First-principles data

DFT-r2SCAN predicts that Cs8Sn7TeI8O48 in C2 has a total spin moment of 0.00 μB/formula unit.
r²SCAN+U gives Suzuki phase Na₆MnCl₈ a total spin moment of 0.00 μB/formula unit.
r²SCAN+rVV10 predicts that triclinic Ba₁₅MnP₄₈ in P1, No. 1 (remark: the magnetic order is undecided) has a total spin moment of 5.00 μB/formula unit.
PBEsol+SOC predicts that monoclinic Fe₂AlGa₃ in C2, No. 5 (remark: another spin order may be lower) has a total spin moment of 1.97 μB/formula unit.
DFT-PBE gives cubic OsSb₂ in Pa3̄, No. 205 a total spin moment of 0.00 μB/formula unit.
DFT-r2SCAN gives LiPd2H2 in I4/mmm a total spin moment of 0.00 μB/formula unit.
r²SCANh predicts that orthorhombic MnTe in Cmc2₁, No. 36 has a total spin moment of 0.00 μB/formula unit.
HSE12s predicts that tetragonal MnGaAl in P4₂/mmc, No. 131 (remark: other calculations of this phase find no net moment) has a total spin moment of 3.55 μB/formula unit.
DFT-r2SCAN predicts that cubic Pt₁₃Cu₁₉ in Fm3̄m, No. 225 has a total spin moment of 0.00 μB/formula unit.
r²SCAN+rVV10 gives monoclinic Ti₂VTe₆ in C2/m, No. 12 a total spin moment of 0.00 μB/formula unit.
r²SCAN+D4 predicts that rhombohedral Hf₂AsTe₂ in R3̄m, No. 166 has a total spin moment of 0.00 μB/formula unit.
DFT-PBE predicts that monoclinic K₂LiVO₄ in C2, No. 5 has a total spin moment of 0.00 μB/formula unit.
rev-vdW-DF2 predicts that LiSn2As2 in R3m has a total spin moment of 0.00 μB/formula unit.
r²SCAN+U gives rhombohedral NiCr₂GeO₆ in R3, No. 146 a total spin moment of 4.0 μB/formula unit.
DFT-HSE06 gives monoclinic KFeTe₂ in C2/c, No. 15 a total spin moment of 0.00 μB/formula unit.
DFT-r2SCAN gives monoclinic Rb₂U₂O₇ in P2₁/c, No. 14 a total spin moment of 0.00 μB/formula unit.